r²SCAN with spin–orbit coupling gives holes in Cs2UO4 in I4/mmm a (S²σ/τ)_max at T = 300 K of 4.8 ×10¹⁰ W/(m K² s), a (S²σ/τ)_max at T = 600 K of 16 ×10¹⁰ W/(m K² s) and a (S²σ/τ)_max at T = 900 K of 30 ×10¹⁰ W/(m K² s).